Simulation summary

- hexagonal AsS2 (P63/mmc): vdW-DF3-opt2 unit cell volume 115.2 Å³, number of formula units Z 2
- trigonal O5TeY4 (P-3m1): DFT (r2SCAN) unit cell volume (10 atoms) 160.8 Å³
- DyLaCr10 (Immm): DFT (PBE) conventional cell volume 390.7 Å³, number of formula units Z 2
- tetragonal BCo2GeLa (I4mm): SOGGA conventional cell volume (Z = 2) 145.7 Å³
- orthorhombic B2Co3Mn (Fmm2): DFT (r2SCAN) unit cell volume (Z = 4) 213.0 Å³, volume per atom 8.873 Å³
- tetragonal CoGa5U (P4/mmm): BEEF-vdW conventional cell volume (Z = 1) 122.2 Å³
- rhombohedral At2FrK (R-3m): r2SCAN+rVV10 unit cell volume (hexagonal axes) 650.2 Å³, number of formula units Z 3
- alpha-O3U (P-3m1): hybrid DFT (HSE06) volume of the unit cell (4 atoms) 50.00 Å³, volume per atom 12.50 Å³